Calculations on Ti2VNi9 (space group P4/mmm) with r2SCAN yield a Ti 3d projected DOS at the Fermi level (states/eV per Ti atom) of 0.17, a V 3d projected DOS at the Fermi level (states/eV per V atom) of 1.51 and a Ni 3d projected DOS at the Fermi level (states/eV per Ni atom) of 0.17.
Calculations on Bi<sub>3</sub>ZnZr<sub>5</sub> (space group P6<sub>3</sub>/mcm) with r2SCAN yield a Zr 4d projected DOS at the Fermi level (states/eV per Zr atom) of 0.65, a Zn 3d projected DOS at the Fermi level (states/eV per Zn atom) of 0.015, a Bi 6s projected DOS at the Fermi level (states/eV per Bi atom) of 0.016 and a Bi 6p projected DOS at the Fermi level (states/eV per Bi atom) of 0.070.
Calculations on Pt<sub>3</sub>Pd<sub>2</sub>Mn<sub>3</sub> (space group Cmmm) with r2SCAN yield a Mn 3d projected DOS at the Fermi level (states/eV per Mn atom) of 0.17, a Pd 4d projected DOS at the Fermi level (states/eV per Pd atom) of 0.40 and a Pt 5d projected DOS at the Fermi level (states/eV per Pt atom) of 0.53.
With r2SCAN, we obtain for In<sub>4</sub>CuPd (space group I422) a Pd 4d projected DOS at the Fermi level (states/eV per Pd atom) of 0.20, a Cu 3d projected DOS at the Fermi level (states/eV per Cu atom) of 0.093, an In 5s projected DOS at the Fermi level (states/eV per In atom) of 0.11 and an In 5p projected DOS at the Fermi level (states/eV per In atom) of 0.34.
Calculations on LaAg<sub>2</sub>Cs<sub>3</sub>F<sub>9</sub> (space group P-3m1) with r2SCAN yield an Ag 4d projected DOS at the Fermi level (states/eV per Ag atom) of 1.00, a La 5d projected DOS at the Fermi level (states/eV per La atom) of 0.018, a La 4f projected DOS at the Fermi level (states/eV per La atom) of 0.010 and a F 2p projected DOS at the Fermi level (states/eV per F atom) of 0.12.
Calculations on SnIr<sub>5</sub>Mg<sub>2</sub>Si<sub>2</sub> (space group P4/mbm) with r2SCAN yield an Ir 5d projected DOS at the Fermi level (states/eV per Ir atom) of 0.26, a Sn 5s projected DOS at the Fermi level (states/eV per Sn atom) of 0.039, a Sn 5p projected DOS at the Fermi level (states/eV per Sn atom) of 0.23 and a Si 3p projected DOS at the Fermi level (states/eV per Si atom) of 0.11.
With r2SCAN, we obtain for Ru<sub>2</sub>La<sub>2</sub>Si<sub>2</sub>B (space group C2/m) a La 5d projected DOS at the Fermi level (states/eV per La atom) of 0.67, a La 4f projected DOS at the Fermi level (states/eV per La atom) of 0.052, a Ru 4d projected DOS at the Fermi level (states/eV per Ru atom) of 0.41, a Si 3p projected DOS at the Fermi level (states/eV per Si atom) of 0.16 and a B 2p projected DOS at the Fermi level (states/eV per B atom) of 0.18.
Calculations on MgZr3Ir4 (space group R-3m) with r2SCAN yield a Zr 4d projected DOS at the Fermi level (states/eV per Zr atom) of 0.54 and an Ir 5d projected DOS at the Fermi level (states/eV per Ir atom) of 0.87.
Calculations on Ga<sub>2</sub>Pd<sub>8</sub>Te (space group Immm) with r2SCAN yield a Pd 4d projected DOS at the Fermi level (states/eV per Pd atom) of 0.29, a Ga 4s projected DOS at the Fermi level (states/eV per Ga atom) of 0.064, a Ga 4p projected DOS at the Fermi level (states/eV per Ga atom) of 0.28, a Te 5s projected DOS at the Fermi level (states/eV per Te atom) of 0.049 and a Te 5p projected DOS at the Fermi level (states/eV per Te atom) of 0.63.
Calculations on In<sub>2</sub>SrBa (space group P4/mmm) with r2SCAN yield a Ba 5d projected DOS at the Fermi level (states/eV per Ba atom) of 0.41, a Sr 4d projected DOS at the Fermi level (states/eV per Sr atom) of 0.35, an In 5s projected DOS at the Fermi level (states/eV per In atom) of 0.045 and an In 5p projected DOS at the Fermi level (states/eV per In atom) of 0.53.
Calculations on Mg3Ni4Ga2 (space group C2/m) with r2SCAN yield a Ni 3d projected DOS at the Fermi level (states/eV per Ni atom) of 0.53, a Ga 4s projected DOS at the Fermi level (states/eV per Ga atom) of 0.061 and a Ga 4p projected DOS at the Fermi level (states/eV per Ga atom) of 0.57.
With r2SCAN, we obtain for MgZrIrPd (space group F-43m) a Zr 4d projected DOS at the Fermi level (states/eV per Zr atom) of 0.66, an Ir 5d projected DOS at the Fermi level (states/eV per Ir atom) of 0.39 and a Pd 4d projected DOS at the Fermi level (states/eV per Pd atom) of 0.28.
With r2SCAN+rVV10, we obtain for Zr<sub>2</sub>AgSe<sub>4</sub> (space group Fd-3m) an Ag 4d projected DOS at the Fermi level (states/eV per Ag atom) of 0.024, a Zr 4d projected DOS at the Fermi level (states/eV per Zr atom) of 1.59 and a Se 4p projected DOS at the Fermi level (states/eV per Se atom) of 0.11.
With r2SCAN, we obtain for Rh<sub>3</sub>LaGeB (space group Cmcm) a La 5d projected DOS at the Fermi level (states/eV per La atom) of 0.31, a La 4f projected DOS at the Fermi level (states/eV per La atom) of 0.052, a Rh 4d projected DOS at the Fermi level (states/eV per Rh atom) of 0.23, a Ge 4s projected DOS at the Fermi level (states/eV per Ge atom) of 0.013, a Ge 4p projected DOS at the Fermi level (states/eV per Ge atom) of 0.26 and a B 2p projected DOS at the Fermi level (states/eV per B atom) of 0.16.
With r2SCAN, we obtain for Zn<sub>4</sub>PtY<sub>5</sub> (space group P4/mmm) an Y 4d projected DOS at the Fermi level (states/eV per Y atom) of 1.10, a Pt 5d projected DOS at the Fermi level (states/eV per Pt atom) of 0.15 and a Zn 3d projected DOS at the Fermi level (states/eV per Zn atom) of 0.020.
With r2SCAN, we obtain for Sc<sub>8</sub>Ge<sub>3</sub>BiTe<sub>4</sub> (space group R-3m) a Te 5p projected DOS at the Fermi level (states/eV per Te atom) of 0.043.